formula & space group & functional & N(E) within ~0.2 eV of EF [states/eV per atom] \\
\hline
Hf2Nb2WC5 & R3m & GGA-PBEsol & 0.266 \\
Ge1 Ni1 Pd1 Si1 & Pmc2_1, no. 26 & OFR2 & 0.281 \\